First-principles data

Formula & Symmetry & Method & Result \\
\hline
MgC$_2$S$_2$O$_6$F$_6$ & R$\bar{3}$ & r²SCAN+rVV10 & unit cell volume (hexagonal axes) 643.6 Å³; number of formula units Z 3 \\
CoNi$_3$Si$_8$ & Cmmm & DFT (PBE) & unit cell volume 316.1 Å³; number of formula units Z 2 \\
K3GaH6 & Fm-3m & PBEsol+D3(BJ) & unit cell volume 573.2 Å³; number of atoms in the cell 40 \\
Nb$_3$CuAu$_2$Zn$_6$ & Cmmm & vdW-DF-cx & unit cell volume (24 atoms) 363.2 Å³ \\
HfGe & Fm$\bar{3}$m & DFT (PBEsol) & unit cell volume 154.8 Å³; number of atoms in the cell 8 \\
Ta$_2$Mo & Cmcm & rev-vdW-DF2 & unit cell volume (12 atoms) 204.6 Å³ \\
Hf3N4 & Fd-3m & PET-MAD-S 1.6 (machine-learned potential) & unit cell volume (56 atoms) 732.6 Å³; volume per atom 13.08 Å³ \\
YB$_6$ & Pm$\bar{3}$m & DFT-LDA & unit cell volume 65.99 Å³; number of atoms in the cell 7; volume per atom 9.427 Å³ \\
ordered PbZr$_{0.5}$Ti$_{0.5}$O$_3$ & P4/mmm & DFT-LDA & unit cell volume 128.4 Å³; number of atoms in the cell 10 \\
Rb$_3$HTe & Pm$\bar{3}$m & r²SCAN+rVV10 & unit cell volume 170.3 Å³; number of atoms in the cell 5; volume per atom 34.07 Å³ \\
Cs3SeS4 & P-1 & r²SCAN+rVV10 & unit cell volume 591.0 Å³; number of atoms in the cell 16; volume per atom 36.94 Å³ \\
ordered SnHf$_{0.5}$Ti$_{0.5}$O$_3$ & P4/mmm & DFT (PBEsol) & unit cell volume 128.2 Å³; number of atoms in the cell 10 \\
ordered In$_{0.5}$Ga$_{0.5}$Te & I222 & MACE-MPA-0 (machine-learned potential) & unit cell volume 500.6 Å³; number of atoms in the cell 16 \\
HfTiPtSe$_6$ & P3m1 & r²SCAN+D3(BJ) & unit cell volume 206.3 Å³; number of atoms in the cell 9 \\
Sc2AlP3 & P-6m2 & DFT-LDA & unit cell volume (Z = 1) 104.3 Å³; volume per atom 17.38 Å³ \\
infinite-layer LaNiO$_2$ & - & r²SCANh & unit cell volume (Z = 1) 52.48 Å³ \\